Computed values

According to DFT (LDA), BiSeBr in P21/m (+3.38% shear strain between [010] and [100]) has a lowest Γ-point phonon frequency excluding acoustic modes (imaginary reported as negative) of 28.77 cm^-1.